Simulation summary

## tetragonal ordered Hg0.5Zn0.5S (I-42d), bands: hse06, direction: fastest, kelvin: 300, field: 100, length: 50
ensemble Monte Carlo (on r2SCAN's valleys corrected by HSE06) results
electron vd,max: 1.87 10⁷ cm/s
E-field to attain 90% of max. electron velocity: 37 kV/cm
field Ep at the maximum of the electron velocity-field characteristic: 49 kV/cm
electron drift velocity reduction from E_peak to 2E_peak: 32 %
electron drift velocity vd at E = 100 kV/cm: 1.25 10⁷ cm/s
average electron energy at 100 kV/cm: 1.035 eV